First-principles data

Crystal, Space group, Method, Result
NbAg7, Fm-3m, DFT-PBEsol, cell volume 541.2 Å³; number of atoms in the cell 32; volume per atom 16.91 Å³
Cd3N, P-6m2, r²SCAN-L, cell volume (4 atoms) 73.57 Å³; volume per atom 18.39 Å³
Ra2FeThO6, Fm-3m, r²SCAN+U, cell volume 626.4 Å³; number of atoms in the cell 40
Ba2SnPbOs2O12, C2, DFT-PBEsol, cell volume 581.2 Å³; number of atoms in the cell 36; volume per atom 16.14 Å³
HfPbGe2O8, P2/m, DFT-r2SCAN, cell volume 135.1 Å³; number of atoms in the cell 12; volume per atom 11.26 Å³
VZn3, R-3m, DFT-r2SCAN, cell volume (hexagonal axes) 166.7 Å³; number of formula units Z 3
FeSi-type OsSi, P213, DFT-r2SCAN, cell volume 107.7 Å³; number of atoms in the cell 8; volume per atom 13.46 Å³
RbAgTe, P4/nmm, r²SCAN+rVV10, cell volume 192.4 Å³; number of atoms in the cell 6
NbPd2, Immm, CHGNet 0.3.0 (machine-learned potential), cell volume (6 atoms) 96.03 Å³; volume per atom 16.01 Å³
Y2CoVN4, P21/c, DFT-r2SCAN, cell volume 386.9 Å³; number of formula units Z 4; volume per atom 12.09 Å³
InBiSe2, P4/mmm, optPBE-vdW, cell volume 114.1 Å³; number of atoms in the cell 4
W2IrRh3Al2, Cmcm, DFT-r2SCAN, cell volume 446.3 Å³; number of formula units Z 4
Ag3PO4, Pnma, DFT-r2SCAN, cell volume 445.9 Å³; number of atoms in the cell 32
Y2Cu5Bi, Imm2, DFT-r2SCAN, cell volume 300.6 Å³; number of formula units Z 2
T2-phase Ta5GeB2, -, DFT-r2SCAN, cell volume 453.4 Å³; number of formula units Z 4
Zr2TiPt9, P-3m1, MACE-MPA-0 (machine-learned potential), cell volume (Z = 1) 194.2 Å³
Zr2WSi2, P4/mbm, TM, cell volume (10 atoms) 168.0 Å³
Cs3AuO2, Ibam, DFT-r2SCAN, cell volume (24 atoms) 715.0 Å³
V2Mo2Si7Ge, Cm, BEEF-vdW, cell volume (24 atoms) 321.5 Å³
LaAl11, I41/amd, DFT-r2SCAN, cell volume 868.3 Å³; number of atoms in the cell 48
Zn2LaInSi, I4mm, optB88-vdW, cell volume 211.7 Å³; number of formula units Z 2; volume per atom 21.17 Å³
Ti6RhPd, Pm-3, MACE-MPA-0 (machine-learned potential), cell volume 126.5 Å³; number of formula units Z 1; volume per atom 15.81 Å³
Ca7Ga16CrSe16S16, P2, r²SCANh, cell volume 1337 Å³; number of atoms in the cell 56; volume per atom 23.88 Å³
ZnSnF6, P312, DFT-PBEsol, cell volume 102.8 Å³; number of atoms in the cell 8